Calculated properties

At the r2SCAN+rVV10 level, AgPb2Br5 (space group C2/c, #15) shows an energy offset between the first and second valence bands of 0.39 eV.
According to r2SCAN meta-GGA, RbUNbO6 (space group Imma, #74) has an energy offset between the first and second valence bands of 0.00 eV.
According to r2SCAN meta-GGA, CdBeSe2 (space group I-42d, #122) has an energy offset between the first and second valence bands of 0.03 eV.
At the r2SCAN+rVV10 level, HgInSI (space group P3m1, #156) shows an energy offset between the first and second valence bands of 0.00 eV.
At the r2SCAN meta-GGA level, Na3AlO3 (space group P21/c) shows an energy offset between the first and second valence bands of 0.00 eV.
According to r2SCAN meta-GGA, Ba2Zn7F18 (space group P-1) has an energy offset between the first and second valence bands of 0.00 eV.
At the r2SCAN meta-GGA level, FrInH4 (space group I4_1/amd, #141) shows an energy offset between the first and second valence bands of 0.27 eV.
According to r2SCAN meta-GGA, Al11O15N (space group P1) has an energy offset between the first and second valence bands of 0.07 eV.
At the r2SCAN+rVV10 level, C9H6O4 (space group P2_1/c, #14) shows an energy offset between the first and second valence bands of 0.00 eV.
According to r2SCAN meta-GGA, K2Pd(OH)6 (space group R-3, #148) has an energy offset between the first and second valence bands of 0.07 eV.
According to r2SCAN meta-GGA, Rb5Tl3O (space group Cmcm, #63) has an energy offset between the first and second valence bands of 0.00 eV.